Compound, Space group, Method, Remark, Result
Ru2Ga3, I4/mmm, SevenNet-l3i5 (machine-learned potential), -, unit-cell volume 143.0 Å³; number of formula units Z 2
Yb2CN2O2, P-3m1, DFT-r2SCAN, -, cell volume 91.12 Å³; number of formula units Z 1
ScSeS, P-1, DFT-PBEsol, -, unit cell volume (Z = 2) 120.8 Å³
ZrMn6GaPb5, P-6m2, DFT (LDA), not the ground state, unit cell volume 218.3 Å³; number of atoms in the cell 13
YScGe2, Pm, DFT-r2SCAN, -, unit cell volume 83.94 Å³; number of atoms in the cell 4; volume per atom 20.98 Å³
Ge2Si5C, Cm, DFT-r2SCAN, -, unit-cell volume 302.3 Å³; number of atoms in the cell 16
YScRu4B4, F222, DFT-r2SCAN, -, unit cell volume (Z = 4) 554.4 Å³
C10H12O3N2, P1, r2SCAN+rVV10, -, volume of the unit cell (Z = 1) 263.2 Å³; volume per atom 9.750 Å³
Ti2HfNbC4, P4mm, r2SCAN+SOC, -, cell volume 88.37 Å³; number of atoms in the cell 8; volume per atom 11.05 Å³
Cs6AlSb3, P21/m, DFT-HSE06, -, unit cell volume 916.5 Å³; number of formula units Z 2
Ag2CuSbO4, P4122, r2SCAN+rVV10, -, cell volume 420.2 Å³; number of formula units Z 4
In4AlP4As, Imm2, MACE-MPA-0 (machine-learned potential), -, conventional cell volume 517.4 Å³; number of formula units Z 2